Simulation summary

With r²SCAN+rVV10 with HSE06 band edges, we obtain for Nb_Mo in P-Cu2MoS4 an acceptor level (0/1−) above E_v of 0.76 eV and an acceptor level (0/1−) below E_c of 1.07 eV.
Calculations on Sr2IrZn in Amm2 with r2SCAN yield a ρλ along the worst axis of 43.5 ×10⁻¹⁶ Ω m².
With r²SCAN+rVV10 with HSE06 band edges, we obtain for a film of Tl2BeF4(001) on Sb2S3(100) a VBO (film relative to the substrate) of -1.26 eV and a CBO (film relative to the substrate) of 2.03 eV.
With HSE06+D3(BJ), we obtain for C20H28I2O4 in P21/c a calculated band-gap energy of 4.72 eV.
Calculations on B11 TiAg(101) in P4/nmm (Ag-terminated, with Ti beneath) with r2SCAN yield a surface relaxation Δz of the outer Ag atoms (relative to the slab center, outward positive) of -0.03 Å.
Calculations on H_i in o-MgB12C2 (optimal growth conditions for forming the defect) with r²SCAN with HSE06 band edges (remark: further charges may be stable) yield an energy of formation for net charge -1 with the electron chemical potential at the VBM of 6.60 eV.
With r2SCAN, we obtain for Ba2AgMoO6(20-1) in C2/m (terminated by half a layer of Ag, with BaO2 beneath) a site-projected magnetic moment of the outermost Ag atoms of 0.01 μ_B.
Calculations on Cd4SSe2Te in Pmm2 with HISS yield an effective mass of electrons of 0.13 m0.
Calculations on Cd2SnSiAs4 in I-4 (evaluated at temperature T = 300 K) with r²SCAN+rVV10 yield a lattice thermal conductivity along the a axis within a single 100 nm grain of 2.7 W/m·K, a b-axis κ_ph within one 100 nm crystallite of 2.7 W/m·K and a lattice thermal conductivity along the c axis within a single 100 nm grain of 2.2 W/m·K.
With r2SCAN, we obtain for Sc4Ir3Zn in I4/mmm a reflectance at 450 nm of 34 %, a reflectance at 550 nm of 41 %, a reflectance at 633 nm of 57 % and a reflectance at 650 nm of 59 %.
Calculations on SrCd2Sb2(10-12) in P-3m1 (Sb-terminated, with Cd beneath, from the bulk band edges) with r²SCAN+rVV10 yield a VBM depth below vacuum of 4.35 eV.
Calculations on Mg30NiTiO32 in P4/mmm with r²SCAN+U yield an effective mass of electrons of 15.00 m0.
Calculations on Sc2ZnAl9 in P4/mmm with r2SCAN yield an energy width ΔE of the hyperbolic window of 0.00 eV and an avg. Im ε_inter for λ from 800 to 2500 nm of 58.
Calculations on CrW2Se2S4 in R3m with r²SCAN+rVV10 yield an E_above_hull of 59 meV/atom, a cohesive energy of the solid of 5.03 eV/atom, a theoretical density of 6.96 g cm⁻³ and a ΔE_f with SOC of -0.767 eV/atom.
Calculations on LaY2Mg3Ir2Pd in Amm2 with r2SCAN yield a CIE L* of 79, an a* coordinate in CIELAB color space of 2, a b* value of -1 and a C* of 2.
With r2SCAN, we obtain for SrYGa in Cmcm a bulk modulus B_0 of 28 GPa.